## Li2NaO4Ta [C2/m]
BLYP results
unit cell volume (16 atoms): 191.0 Å³

## defect chalcopyrite CdGa2S4
optB86b-vdW results
unit cell volume (14 atoms): 315.4 Å³

## Ir2Ni3 [I4/mmm]
r²SCAN results
unit cell volume (10 atoms): 121.2 Å³
volume per atom: 12.12 Å³

## GdIrB4 [Cmmm]
r²SCAN results
unit cell volume: 249.6 Å³
number of atoms in the cell: 24

## AlRuTi2 [P4/mmm]
PBEsol results
unit cell volume (4 atoms): 59.56 Å³

## BiMgTl [P4/nmm]
r²SCAN+rVV10 results
unit cell volume (6 atoms): 182.3 Å³
volume per atom: 30.39 Å³

## AgCd2InSe4 [I-42m]
HSE06 results
unit cell volume: 457.8 Å³
number of atoms in the cell: 16

## Ag2PdO2 [Immm]
r²SCAN results
unit cell volume (Z = 2): 136.2 Å³
volume per atom: 13.62 Å³

## AsIn6Sb5 [Pmmm]
PBEsol results
unit cell volume: 305.3 Å³
number of formula units Z: 1

## Mg5HfO4(BO3)2 [P2/m]
r²SCAN results
unit cell volume: 180.0 Å³
number of formula units Z: 1
volume per atom: 10.00 Å³

## Ga3Ge4Ir3 [Im-3m]
r²SCAN results
unit cell volume: 662.4 Å³
number of formula units Z: 4

## Co2O6Sr3 [Ccce]
r²SCAN+U results
unit cell volume: 603.2 Å³
number of formula units Z: 4

## GePdPt [P63mc]
PET-OMat-S (machine-learned potential) results
unit cell volume: 97.71 Å³
number of atoms in the cell: 6
volume per atom: 16.28 Å³

## As2NiZr2 [P63/mmc]
r²SCAN results
unit cell volume: 175.1 Å³
number of formula units Z: 2

## CoPtSi4TiW [Cm]
PBEsol results
unit cell volume: 439.1 Å³
number of atoms in the cell: 32

## Mo2V [P21/m]
PET-OMAD-S (machine-learned potential) results
unit cell volume: 87.19 Å³
number of formula units Z: 2
volume per atom: 14.53 Å³